Calculated properties

Calculations on GeAs (I4mm) with r²SCAN yield a nearest neighbours (Ge–As) of 2.49 Å.

Calculations on K4ThPu3S8 (#166) with r²SCAN+rVV10 yield a nearest neighbours (Th–S) of 2.80 Å, a nearest neighbours (Pu–S) of 2.83 Å and a nearest neighbours (K–S) of 3.19 Å.

With r²SCAN, we obtain for SrCuF6 (P-1) a nearest neighbours (Cu–F) of 1.78 Å and a nearest neighbours (Sr–F) of 2.60 Å.

Calculations on Cu6Zn3Ga (#11) with r²SCAN yield a nearest neighbours (Cu–Ga) of 2.50 Å, a nearest neighbours (Cu–Cu) of 2.53 Å and a nearest neighbours (Cu–Zn) of 2.54 Å.